Computed values

Formula, Space group, Theory, Remark, Result
orthorhombic Sc2TaRu3, #65, r²SCAN, -, elastic tensor component C44 82.0 GPa; elastic tensor component C55 77.3 GPa; elastic tensor component C66 123 GPa
monoclinic Ca4FeO5, #12, r2SCAN+U, -, elastic tensor component C46 -5.0 GPa
monoclinic KCeGeSe4, #4, r2SCAN+rVV10, -, elastic tensor component C44 10.0 GPa; elastic tensor component C55 13.1 GPa; elastic tensor component C66 13.5 GPa; elastic tensor component C15 -7.8 GPa; elastic tensor component C25 0.8 GPa; elastic tensor component C35 2.3 GPa
Sr5Ru2N7, P-1, r²SCAN, -, elastic tensor component C45 -5.0 GPa; elastic tensor component C46 0.5 GPa; elastic tensor component C56 -4.5 GPa
Sn2SeS3, P-1, r2SCAN+rVV10, -, elastic tensor component C11 27.8 GPa; elastic tensor component C12 18.3 GPa; elastic tensor component C13 15.9 GPa; elastic tensor component C22 111 GPa; elastic tensor component C23 30.8 GPa; elastic tensor component C33 120 GPa
KTl2F7, Cmmm, r²SCAN, -, elastic tensor component C11 144 GPa; elastic tensor component C12 45.0 GPa; elastic tensor component C13 16.3 GPa; elastic tensor component C22 85.5 GPa; elastic tensor component C23 22.1 GPa; elastic tensor component C33 144 GPa
orthorhombic HfTaC, #62, r²SCAN, -, elastic tensor component C11 369 GPa; elastic tensor component C12 134 GPa; elastic tensor component C13 150 GPa; elastic tensor component C22 420 GPa; elastic tensor component C23 92.1 GPa; elastic tensor component C33 373 GPa
monoclinic La3Mg2Sn4, #12, r²SCAN, -, elastic tensor component C11 75.0 GPa; elastic tensor component C12 50.9 GPa; elastic tensor component C13 21.8 GPa; elastic tensor component C22 105 GPa; elastic tensor component C23 30.8 GPa; elastic tensor component C33 115 GPa
monoclinic Cs3PtP2, #15, r2SCAN+rVV10, elastically unstable, elastic tensor component C46 -3.1 GPa
orthorhombic KTm2Cu3Se5, #63, r²SCAN, -, elastic tensor component C11 117 GPa; elastic tensor component C12 40.8 GPa; elastic tensor component C13 16.9 GPa; elastic tensor component C22 85.8 GPa; elastic tensor component C23 25.0 GPa; elastic tensor component C33 105 GPa
tetragonal Ba2La2Bi2P, #139, r2SCAN+rVV10, -, elastic tensor component C11 101 GPa; elastic tensor component C12 9.6 GPa; elastic tensor component C13 13.7 GPa; elastic tensor component C33 79.5 GPa; elastic tensor component C44 10.2 GPa; elastic tensor component C66 16.7 GPa
orthorhombic HgUO4, #65, r2SCAN+rVV10, -, elastic tensor component C11 277 GPa; elastic tensor component C12 37.7 GPa; elastic tensor component C13 128 GPa; elastic tensor component C22 81.2 GPa; elastic tensor component C23 19.3 GPa; elastic tensor component C33 224 GPa